DFT results

compound	space group	system	functional	result	measured
CdBeSSe	P3m1	-	PET-OMat-S (machine-learned potential)	lowest optical phonon at the zone centre (negative if imaginary) 78.14 cm⁻¹	-
α-quartz silicon(IV) oxide	P3121	-1.5% equibiaxial strain in (0001)	PBEsol	lowest optical phonon at the zone centre (negative if imaginary) 125.9 cm⁻¹; mean lattice thermal conductivity at 300 K 6.428 W/(m K); lattice thermal conductivity across the c axis at 300 K 4.819 W/(m K); lattice thermal conductivity along the c axis at 300 K 9.646 W/(m K); mean lattice thermal conductivity at 300 K with a single isotope of each element 6.442 W/(m K)	unstrained SiO2 (quartz, P3121): thermal conductivity 8.8 W/(m K) (soil mineral component); unstrained SiO2 (α-quartz, P3121): thermal conductivity 6.5 W/(m K) (single crystal, in the basal plane), thermal conductivity 10.4 W/(m K) (single crystal, along c, 300 K)
ZnSiN2 (zinc silicon nitride)	P3m1	-	PET-OMat-S (machine-learned potential)	lowest optical phonon at the zone centre (negative if imaginary) 169.8 cm⁻¹	-
Al6La	Pm-3m	-	LDA	lowest optical phonon at the zone centre (negative if imaginary) -103.3 cm⁻¹	-
antifluorite Na2S	Fm-3m	-	PBEsol	lowest optical phonon at the zone centre (negative if imaginary) 186.2 cm⁻¹; mean electronic relative permittivity 3.553; mean lattice thermal conductivity at 300 K 5.910 W/(m K); mean lattice thermal conductivity at 300 K with a single isotope of each element 5.927 W/(m K); long-wavelength refractive index (mean over directions) 1.885; birefringence (extraordinary less ordinary index) 0.000	-
InSc2	P63/mmc	-	PET-OMAD-S (machine-learned potential)	lowest optical phonon at the zone centre (negative if imaginary) 62.60 cm⁻¹	-
SiTaC2	R-3m	-	PBEsol	lowest optical phonon at the zone centre (negative if imaginary) 159.8 cm⁻¹; resistivity from phonons at 300 K (in the basal plane) 18.28 μΩ cm; resistivity from phonons at 300 K (along c) 14.36 μΩ cm; electron-phonon coupling constant λ 0.510; electrons' mean free path at 300 K 6.963 nm	-
Mo2ZrHfN4	P4/mmm	-	MACE-MPA-0 (machine-learned potential)	lowest optical phonon at the zone centre (negative if imaginary) -80.31 cm⁻¹	-